DFT results

r2SCAN+SOC gives Br12 Co1 Sc7 (R-3) (remark: The undoped crystal's own electrons and holes change the coefficient by 10 μV/K or more up to 10¹⁹ per cm³ at 300 K, up to 10²¹ at 600 K and up to 10²¹ at 900 K, and the second set's often at heavier doping and lower temperature too. Those values hang on the gap, and on giving electrons and holes the same relaxation time. r2SCAN usually makes a gap too narrow. HSE06 gives these bands a gap of 0.64 eV) an intrinsic Seebeck coefficient at room temperature with DOS scattering of 215 μV K⁻¹, an intrinsic Seebeck coefficient at 600 K with DOS scattering of 172 μV K⁻¹ and an intrinsic Seebeck coefficient at 900 K with DOS scattering of 155 μV K⁻¹.
r2SCAN gives Ag2 Sr1 Zn9 (R-3m) an elastic shear modulus of 37.2 GPa, a Young modulus of 96.6 GPa, a lateral contraction ratio ν of 0.30, a ρ of 7.54 g/cm³, a bulk modulus B of 79.8 GPa and a universal anisotropy index (5G_V/G_R + K_V/K_R − 6) of 0.28.
r2SCAN+U gives Sr3MnO5 (P4cc) a formation energy of -2.64 eV per atom.
r2SCAN with HSE06 band edges predicts that a Sr substitutional on Ag (SrAg) in Ag1 Al1 Se4 Zn2 (I-42m) (at the chemical potential limit most favorable to the defect) has a formation energy E_f of the defect with charge +1 for a Fermi level at the top of the valence band of 0.66 eV and a formation energy E_f of the defect with charge 0 for a Fermi level at the top of the valence band of 2.85 eV.
HSE06+SOC predicts that negative charge carriers (e⁻) in CdC4N2H4Cl2 (C2/m) has a peak relaxation-time-normalized power factor at room temperature of 5.1 ×10¹⁰ W/(m K² s), a peak relaxation-time-normalized power factor at 600 K of 10 ×10¹⁰ W/(m K² s) and a peak relaxation-time-normalized power factor at 900 K of 12 ×10¹⁰ W/(m K² s).
r2SCAN gives Cu1 Pt1 Ti1 (I4mm) a B_0 of 190 GPa.
PBEsol predicts that ordered Sr2AsCl0.5Br0.5 (Imma) has a CBM effective mass of 0.32 mₑ.
HISS predicts that Be1 Mg3 O4 (I-42m) has a computed min. direct gap of 6.780 eV.
r2SCAN+U predicts that Bi2CoMnO6 (C2/c) has a hole effective mass at 5° from the normal to the ab plane of 2.4 mₑ, a hole effective mass m_h* at 5° from [100] of 3.9 mₑ and an effective mass of holes in the b direction of 5.8 mₑ.
HSE06 gives a Ru substitutional on Si (RuSi) in a-Si0.4N0.4O0.2 (average over sites) (remark: this method missed its lab check in oxides; a learned potential made the glass) a vertical (Franck–Condon) -2 → -1 transition level above the VBM of 2.76 eV and a vertical CTL (-2 → -1) depth from the CBM of 1.92 eV.
r2SCAN predicts that Eu2 Pd1 Si3 (P6/mmm) has a saturation magnetisation μ_0M_s of 0.63 T and a spin polarization P at the Fermi energy of 57 %.
r2SCAN+U gives brannerite-type CuV2O6 (C2/m) an energy above the convex hull of 1 meV per atom and a ρ of 4.38 g/cm³.